First-principles data

crystal	space group	system	functional	remark	net moment [μB/atom]
monoclinic Cl$_{6}$KPbTi	Cc	-	r2SCAN+U+rVV10	-	0.11
rhombohedral Ni$_{2}$Pt$_{3}$	R-3m	-	r2SCAN	-	0.00
Hg-1212 (Hg-1212)	-	-	r2SCAN	-	0.00
monoclinic Bi$_{3}$S$_{2}$Se$_{2}$	C2/m	-	r2SCAN+rVV10	-	0.00
Rb4P3	Cmcm	-	r2SCAN+rVV10	-	0.00
orthorhombic Mn$_{3}$Se$_{5}$Si	P222$_{1}$	-	r2SCAN+rVV10	-	0.00
AuCu3-type Sn$_{3}$U	-	-	r2SCAN	-	0.00
orthorhombic InSn$_{2}$Y	Cmmm	-	r2SCAN	-	0.00
orthorhombic Co$_{2}$Cu$_{2}$MgY	Imm2	-	LDA	-	0.25
tetragonal MnSe$_{4}$SiTl$_{2}$(100) surface	I-42m	7.9 Å thick film	vdW-DF-cx	not the ground state	0.62
orthorhombic Hf$_{5}$N$_{2}$Zr$_{3}$	Ibam	-	r2SCAN	-	0.04
hexagonal Eu$_{2}$PdSi$_{3}$	P6/mmm	-	r2SCAN	-	1.16
Rb2RuCl4Br2	I4/mmm	(100) surface, 14.2 Å film	PBEsol	-	0.22
triclinic FeGeH$_{6}$O$_{6}$	P1	-	vdW-DF3-opt2	-	0.29
rhombohedral AgCo$_{2}$Cu(11-20) surface	R-3m	3.9 Å thick film	PBEsol	-	0.91
tetragonal AuNTiZr$_{2}$	P4/mmm	-	HSE06	-	0.25